Simulation summary

L21 Pd2ZrIn was studied in r2SCAN, where its fraction of incident solar radiation absorbed by a flat surface equals 46 %, its localised surface plasmon Q factor (−ε1/ε2) for 633 nm light equals 0.00, its reflectivity at 633 nm equals 36 %, its visible light transmission (VLT) at 10 nm film thickness equals 37 %, its polarization-dependent reflectance difference (633 nm) equals 0 points and its Ep,mid/Ep,max of the three principal plasma energies equals 1.

Within r2SCAN, SrPt2Ge2 [I4/mmm, No. 139] is found to have a fraction of incident solar radiation absorbed by a flat surface of 40 %, a localised surface plasmon Q factor (−ε1/ε2) for 633 nm light of 0.19, a reflectivity at 633 nm of 46 % and a visible light transmission (VLT) at 10 nm film thickness of 45 %.

Within r2SCAN, Fe2P-type Pt2Ge is found to have a fraction of incident solar radiation absorbed by a flat surface of 44 %, a localised surface plasmon Q factor (−ε1/ε2) for 633 nm light of 0.00, a reflectivity at 633 nm of 59 %, a visible light transmission (VLT) at 10 nm film thickness of 16 % and a polarization-dependent reflectance difference (633 nm) of 8 points.

β-Pd2As was studied in r2SCAN, where its fraction of incident solar radiation absorbed by a flat surface equals 41 %, its localised surface plasmon Q factor (−ε1/ε2) for 532 nm light equals 0.31, its reflectivity at 532 nm equals 56 %, its visible light transmission (VLT) at 10 nm film thickness equals 25 % and its polarization-dependent reflectance difference (532 nm) equals 13 points.

Within r2SCAN, CsAu3 [P-62m, No. 189] is found to have a fraction of incident solar radiation absorbed by a flat surface of 41 %, a localised surface plasmon Q factor (−ε1/ε2) for 555 nm light of 0.96, a reflectivity at 555 nm of 49 % and a polarization-dependent reflectance difference (555 nm) of 58 points.

CsAu2Zn [R-3m] was studied in r2SCAN, where its fraction of incident solar radiation absorbed by a flat surface equals 38 %, its localised surface plasmon Q factor (−ε1/ε2) for 555 nm light equals 1.91, its reflectivity at 555 nm equals 65 % and its polarization-dependent reflectance difference (555 nm) equals 65 points.

Within r2SCAN, ordered Mg0.75Cd0.25 [I4/mmm, No. 139] is found to have a fraction of incident solar radiation absorbed by a flat surface of 12 %, a localised surface plasmon Q factor (−ε1/ε2) for 250 nm light of 5.94, a reflectivity at 250 nm of 88 %, a visible light transmission (VLT) at 10 nm film thickness of 22 % and a polarization-dependent reflectance difference (250 nm) of 1 points.

Within r2SCAN, Ca2ZnGa3 [P6/mmm, No. 191] is found to have a fraction of incident solar radiation absorbed by a flat surface of 36 %, a localised surface plasmon Q factor (−ε1/ε2) for 250 nm light of 0.65, a reflectivity at 250 nm of 47 % and a visible light transmission (VLT) at 10 nm film thickness of 21 %.

Within r²SCAN+rVV10, BaTl6Bi [Fm-3m, No. 225] is found to have a fraction of incident solar radiation absorbed by a flat surface of 25 %, a localised surface plasmon Q factor (−ε1/ε2) for 532 nm light of 0.90, a reflectivity at 532 nm of 71 %, a visible light transmission (VLT) at 10 nm film thickness of 20 % and a polarization-dependent reflectance difference (532 nm) of 0 points.

Within r2SCAN, ScTc3C [Pm-3m] is found to have a fraction of incident solar radiation absorbed by a flat surface of 45 %, a localised surface plasmon Q factor (−ε1/ε2) for 633 nm light of 0.00, a reflectivity at 633 nm of 42 %, a visible light transmission (VLT) at 10 nm film thickness of 25 %, a polarization-dependent reflectance difference (633 nm) of 0 points and an average interband ε2 from 800 to 2500 nm of 24.6.

Within PBEsol, PdTe5 [P4/mmm, No. 123] (wavelength: 532, thickness: 10) is found to have a fraction of incident solar radiation absorbed by a flat surface of 14 %, a luminous transmittance T_lum at a film thickness of 10 nm of 29 % and a bandwidth of hyperbolic dispersion of 0.00 eV.

Within r2SCAN, CaY2Ga6 [P6/mmm] is found to have a fraction of incident solar radiation absorbed by a flat surface of 50 %, a localised surface plasmon Q factor (−ε1/ε2) for 555 nm light of 0.00, a reflectivity at 555 nm of 46 %, a visible light transmission (VLT) at 10 nm film thickness of 33 %, a polarization-dependent reflectance difference (555 nm) of 12 points and an Ep,mid/Ep,max of the three principal plasma energies of 0.99.

KTh2Se6 [Immm, No. 71] was studied in r²SCAN+rVV10, where its fraction of incident solar radiation absorbed by a flat surface equals 63 %, its localised surface plasmon Q factor (−ε1/ε2) for 633 nm light equals 0.00, its reflectivity at 633 nm equals 34 % and its polarization-dependent reflectance difference (633 nm) equals 38 points.

Within r2SCAN, Sr2Mg2Rh [P4/nmm] is found to have a fraction of incident solar radiation absorbed by a flat surface of 35 %, a localised surface plasmon Q factor (−ε1/ε2) for 633 nm light of 0.75, a reflectivity at 633 nm of 61 %, a visible light transmission (VLT) at 10 nm film thickness of 48 %, a polarization-dependent reflectance difference (633 nm) of 11 points and an average interband ε2 from 800 to 2500 nm of 27.4.

Within r2SCAN, YRu2SiC [Cmcm, No. 63] is found to have a fraction of incident solar radiation absorbed by a flat surface of 47 %, a localised surface plasmon Q factor (−ε1/ε2) for 450 nm light of 0.00, a reflectivity at 450 nm of 45 % and a polarization-dependent reflectance difference (450 nm) of 10 points.

Within r2SCAN, ScPt2Sn [Fm-3m] is found to have a fraction of incident solar radiation absorbed by a flat surface of 36 %, a localised surface plasmon Q factor (−ε1/ε2) for 633 nm light of 1.19, a reflectivity at 633 nm of 67 %, a visible light transmission (VLT) at 10 nm film thickness of 53 %, a polarization-dependent reflectance difference (633 nm) of 0 points and an Ep,mid/Ep,max of the three principal plasma energies of 1.